Calculated properties

Formula  Symmetry  Case  Functional  Remark  Result  expt.
C18H18N2O  P-1  -  r²SCAN+rVV10  -  ⟨q<sub>Bader</sub>⟩(C) 0.16 e; ⟨q<sub>Bader</sub>⟩(H) 0.05 e; ⟨q<sub>Bader</sub>⟩(O) -1.17 e; ⟨q<sub>Bader</sub>⟩(N) -1.30 e  -
TaRuGa  P-62m  -  r2SCAN  -  ρλ along the worst axis 52.8 ×10⁻¹⁶ Ω m²  -
WC/GaP (001) Schottky contact  -  -  r²SCAN with HSE06 band edges  this method failed a lab check: a barrier's change between two contacts on one III–V crystal; this method failed a lab check: a barrier's change between two nitrides or other such compounds on Si or Ge  n-type SBH 1.12 eV; p-type SBH 1.11 eV  -
WSi2N4 on Mo0.25W0.75S2  -  -  r²SCAN+rVV10 with HSE06 band edges  -  CBO (WSi<sub>2</sub>N<sub>4</sub> relative to Mo<sub>0.25</sub>W<sub>0.75</sub>S<sub>2</sub>) 0.967 eV  -
Hg4Te2SeS  I-42m  -  r²SCAN+rVV10  -  R at λ = 450 nm 31 %; R at λ = 550 nm 32 %; R at λ = 633 nm 34 %; R at λ = 650 nm 34 %  -
Pd<sub>2</sub>AuSn<sub>4</sub>  R-3m  -  r2SCAN  -  Re ε<sub>r</sub> at 633 nm wavelength -4.0; imaginary part of the dielectric function at 633 nm 23  -
La2IBr5  Pm  -  r²SCAN+rVV10  -  energy above the convex hull 8 meV/atom; E<sub>coh</sub> per atom 4.37 eV/atom; crystallographic density D<sub>x</sub> 5.18 g/cm3; formation enthalpy with spin-orbit coupling -2.199 eV/atom  -
CaAsOF<sub>5</sub>  P1  -  HSE06  -  computed min. direct gap 5.73 eV  -
A15 Ta<sub>3</sub>Au  -  (001) biaxial strain, ε = +1%  TM  -  computed energy band gap 0.00 eV  unstrained Ta3Au (A15, Pm-3n): band gap = 0 eV (a metal, no gap)
CaIn<sub>2</sub>As<sub>2</sub>  P6<sub>3</sub>/mmc  -  r²SCAN+rVV10  -  computed min. direct gap 0.39 eV  -
Hf<sub>4</sub>Zr<sub>4</sub>Ir<sub>4</sub>Co<sub>3</sub>Ni  P-43m  -  PBEsol  not the ground state  cell volume per atom 16.5 Å^3/atom  -
Ga3VO7  R3m  -1% biaxial strain in the (11-20) plane  GFN1-xTB (tight binding)  -  E<sub>strain</sub> 1.281 meV/atom; mean in-plane stress (negative in compression) -1.741 GPa  -
La<sub>2</sub>(SeO<sub>3</sub>)<sub>3</sub>  Pnma  substitutional chlorine impurity at the oxygen site, Wyckoff position 4c at (0.16, 0.25, 0.07)  r²SCAN with HSE06 band edges  -  unpaired-electron count n<sub>unp</sub> at a net charge of +1 0.00; unpaired-electron count n<sub>unp</sub> at a net charge of 0 1; unpaired-electron count n<sub>unp</sub> at a net charge of -1 0.00  -
CaCu<sub>2</sub>Al<sub>2</sub>  I4/mmm  -  r2SCAN  -  R at λ = 450 nm 57 %; R at λ = 550 nm 69 %; R at λ = 633 nm 68 %; R at λ = 650 nm 66 %  -
LaMg<sub>8</sub>Zn<sub>4</sub>  I4/mmm  -  r2SCAN  -  elastic stiffness constant C<sub>11</sub> 119 GPa; elastic stiffness constant C<sub>12</sub> 16.6 GPa; elastic stiffness constant C<sub>13</sub> 24.1 GPa; elastic stiffness constant C<sub>33</sub> 95.9 GPa; elastic stiffness constant C<sub>44</sub> 35.7 GPa; elastic stiffness constant C<sub>66</sub> 40.5 GPa  -
delta-FeAl<sub>3</sub>Si<sub>2</sub>  Pbcn  neutral aluminum vacancy, Wyckoff position 8d at (0.14, 0.37, 0.14), in the Al-rich limit  r2SCAN  -  defect formation energy without geometry optimisation 2.07 eV; change in total magnetization 0.0 μ_B  -
AgCuHgSiS<sub>4</sub>  I-4  -  TM  -  m<sub>e</sub>* 0.14 m₀  -
Ca2Fe3Sb(PO4)6  R3  -  r²SCAN+U  -  magnetic moment per atom 0.14 Bohr magnetons per atom  -
SrMgIn<sub>11</sub>  C2/m  -  r2SCAN  -  hyperbolic bandwidth 0.00 eV; average interband ε₂ between 800 and 2500 nm 91  -
LaMgNiIn3  Pmma  -  r2SCAN  -  ⟨q<sub>Bader</sub>⟩(La) 1.33 e; ⟨q<sub>Bader</sub>⟩(Mg) 1.51 e; ⟨q<sub>Bader</sub>⟩(Ni) -1.12 e; ⟨q<sub>Bader</sub>⟩(In) -0.57 e  -
ThAu2Sn  P63/mmc  (10-12) surface  r2SCAN  -  work function φ 3.97 eV  -
FePt<sub>8</sub>  I4/mmm  -  r2SCAN  -  absolute local spin moment on Fe including SOC 3.55 μ_B; absolute local spin moment on Pt including SOC 0.23 μ_B; spin contribution to the total magnetic moment with SOC 5.24 μB per formula unit  -
Sr<sub>2</sub>ScNbO<sub>6</sub>  C2/m  -  r2SCAN  -  Sc quadrupolar coupling magnitude 2.91 MHz; highest nuclear quadrupole resonance frequency of scandium 0.593 MHz; niobium electric field gradient (V<sub>zz</sub>) 1.15 ×10²¹ V/m²; EFG asymmetry (Nb) 0.70; Nb quadrupolar coupling magnitude 8.92 MHz; highest nuclear quadrupole resonance frequency of niobium 1.43 MHz  -
Tl<sub>2</sub>O<sub>3</sub>  Ia-3  -  PBE+D3  -  computed energy band gap 0.00 eV  band gap = 1.4 eV (degenerate n-type)